DFT results

We ran PBEsol+DMFT on Ta₄Mn in #87 and found that its Sommerfeld coefficient γ is 10.520 mJ/(mol K²).
When Zr₂Ti₂Fe₂As₃ in #44 is calculated with PBEsol+DMFT, the Sommerfeld coefficient γ is 76.347 mJ/(mol K²).
We ran PBEsol+DMFT on RhPt₂Ga₂ in #164 and found that its Sommerfeld coefficient γ is 2.545 mJ/(mol K²).
When NiOBr in #59 (at the lattice parameters of TiOBr) is calculated with PBEsol+DMFT, the Sommerfeld coefficient γ is 19.773 mJ/(mol K²).
We ran PBEsol+DMFT on Zr₂TiVS₈ in #164 (P = 2 GPa) and found that its Sommerfeld coefficient γ is 37.80 mJ/(mol K²).
When Ta₄RhSn in #97 is calculated with PBEsol+DMFT, the Sommerfeld coefficient γ is 12.648 mJ/(mol K²).
We ran PBEsol+DMFT on Ta2NbB6 in R-3m and found that its Sommerfeld coefficient γ is 7.461 mJ/(mol K²).
We ran PBEsol+DMFT on CoPtAl₂ in #123 and found that its Sommerfeld coefficient γ is 4.000 mJ/(mol K²).
We ran PBEsol+DMFT on La₂ZrTiSi₂ in #115 and found that its Sommerfeld coefficient γ is 23.622 mJ/(mol K²).
We ran PBEsol+DMFT on Co₆LiZnGa₄ in #139 and found that its Sommerfeld coefficient γ is 20.35 mJ/(mol K²).
We ran PBEsol+DMFT on ruthenium diselenide (RuSe₂) in #136 and found that its Sommerfeld coefficient γ is 3.429 mJ/(mol K²).
We ran PBEsol+DMFT on a (0001) film of CoCu4 (about 10 Å thick ({111} on the underlying cubic axes)) and found that its Sommerfeld coefficient γ is 41.705 mJ/(mol K²).